Computed values

Calculations on In0.875Al0.125As/AlAs0.25Sb0.75 on In0.875Al0.125As(001) with HSE06 + SOC yield an electron barrier from the first layer into the second of 1.07 eV, a hole barrier from the first layer into the second of -0.165 eV, a calculated first layer's gap of 0.567 eV and a calculated second layer's gap of 1.47 eV.

Calculations on the In0.3125Ga0.6875P–GaAs0.125P0.875 heterointerface, pseudomorphic on AlP(001) with HSE06 + SOC yield an electron barrier from the first layer into the second of 0.068 eV, a hole barrier from the first layer into the second of 0.048 eV, a calculated first layer's gap of 2.031 eV and a calculated second layer's gap of 2.147 eV.

With HSE06 + SOC, we obtain for the In0.25Al0.75P–GaAs0.9375P0.0625 heterointerface, pseudomorphic on GaAs(001) an electron barrier from the first layer into the second of 0.109 eV, a hole barrier from the first layer into the second of -0.804 eV, a calculated first layer's gap of 2.049 eV and a calculated second layer's gap of 1.354 eV.

With a dielectric-dependent hybrid + SOC, we obtain for the β-Al0.25Ga1.75O3–β-Ga2O3 heterointerface, pseudomorphic on β-AlGaO3(001) an electron barrier from the first layer into the second of -0.199 eV, a calculated first layer's gap of 5.453 eV and a calculated second layer's gap of 5.256 eV.

Calculations on the GaAs0.0625Sb0.9375–In0.3125Al0.6875As heterointerface, pseudomorphic on InP(001) with HSE06 + SOC yield an electron barrier from the first layer into the second of -0.0866 eV, a hole barrier from the first layer into the second of 1.11 eV, a calculated first layer's gap of 0.688 eV and a calculated second layer's gap of 1.71 eV.

With HSE06 + SOC, we obtain for the In0.4375Al0.125Ga0.4375P–gallium arsenide heterointerface, pseudomorphic on GaAs(110) an electron barrier from the first layer into the second of -0.279 eV, a hole barrier from the first layer into the second of -0.537 eV, a calculated first layer's gap of 2.12 eV and a calculated second layer's gap of 1.30 eV.

With HSE06 + SOC, we obtain for In0.6875Ga0.3125As/In0.375Al0.125Ga0.5As0.8125Sb0.1875 on GaSb(001) an electron barrier from the first layer into the second of 0.268 eV, a hole barrier from the first layer into the second of -0.130 eV, a calculated first layer's gap of 0.163 eV and a calculated second layer's gap of 0.301 eV.

With HSE06 + SOC, we obtain for the germanium–Si0.90625Sn0.09375 heterointerface, pseudomorphic on Ge(001) an electron barrier from the first layer into the second of -0.581 eV and a calculated first layer's gap of 0.716 eV.

Calculations on Zn0.5625Mg0.4375Se/Zn0.1875Cd0.8125S on InP(001) with HSE06 + SOC yield an electron barrier from the first layer into the second of -0.730 eV, a hole barrier from the first layer into the second of 0.237 eV, a calculated first layer's gap of 2.645 eV and a calculated second layer's gap of 2.152 eV.

With HSE06 + SOC, we obtain for Al0.75Ga0.25As0.625Sb0.375/GaAs0.625Sb0.375 on InP(001) an electron barrier from the first layer into the second of -0.534 eV, a hole barrier from the first layer into the second of -0.357 eV, a calculated first layer's gap of 1.53 eV and a calculated second layer's gap of 0.637 eV.

Calculations on In0.4375Ga0.5625Sb/InAs0.375Sb0.625 on InAs0.375Sb0.625(001) with HSE06 + SOC (remark: a layer has next to no gap) yield an electron barrier from the first layer into the second of -0.295 eV, a hole barrier from the first layer into the second of 0.161 eV, a calculated first layer's gap of 0.108 eV and a calculated second layer's gap of -0.027 eV.

With HSE06 + SOC, we obtain for the In0.125Al0.875As0.5P0.5–In0.25Al0.75As0.8125P0.1875 heterointerface, pseudomorphic on GaAs(110) an electron barrier from the first layer into the second of 0.061 eV, a hole barrier from the first layer into the second of -0.296 eV, a calculated first layer's gap of 2.010 eV and a calculated second layer's gap of 1.776 eV.